Computed values

Within PBEsol, Cs4MgAs2Cl12 in R-3m is found to have a unit cell volume (hexagonal axes, 57 atoms) of 1641 Å³. Tl2BiP2S7 in C2/c was studied in r2SCAN, where its unit cell volume (96 atoms) equals 2556 Å³ and its volume per atom equals 26.63 Å³. Within PBEsol, Rh4Ru in R-3m is found to have a unit cell volume (hexagonal axes) of 202.0 Å³ and a number of formula units Z of 3. Within PBEsol, Na2PO8Br in P3 is found to have a unit cell volume (12 atoms) of 323.6 Å³. Within r2SCAN+D3(BJ), Ba2AlBiO6 in Fm-3m is found to have a unit cell volume (Z = 4) of 531.6 Å³ and a volume per atom of 13.29 Å³. InGaAsSb in Cm was studied in r2SCAN, where its unit cell volume equals 459.9 Å³ and its number of formula units Z equals 4. Within r2SCAN, Mn3FeCo4 in P4/mmm is found to have a unit cell volume (8 atoms) of 91.84 Å³. Within r2SCAN, Zr2FeNi in Pmma is found to have a unit cell volume (Z = 2) of 136.1 Å³. Within r2SCAN, InAl3P3As in Amm2 is found to have a unit cell volume (16 atoms) of 357.3 Å³. Within r2SCAN, K3AuC4N4 in R3c is found to have a unit cell volume (hexagonal axes, Z = 6) of 1448 Å³ and a volume per atom of 20.11 Å³. Within r2SCAN, TlGe24Si11O71F in P1 is found to have a unit cell volume (108 atoms) of 1635 Å³ and a volume per atom of 15.14 Å³. Within r2SCAN+U+rVV10, KTl2MnCl6 in P-1 is found to have a unit cell volume of 281.8 Å³ and a number of formula units Z of 1.